| compound | symmetry | method | result |
|---|---|---|---|
| GeTaP2Cl | Ima2 | PET-OMAD-S (machine-learned potential) | unit cell volume (Z = 4) 420.3 Å³ |
| Ba3Dy2P4S16 | Pbcn | rev-vdW-DF2 | conventional cell volume (100 atoms) 2453 Å³ |
| KFeCl4 | Pm | r²SCAN+U+rVV10 | unit cell volume (Z = 2) 347.5 Å³; volume per atom 28.96 Å³ |
| Nb2InC MAX phase | P63/mmc | r²SCAN+rVV10 | unit cell volume (8 atoms) 125.4 Å³ |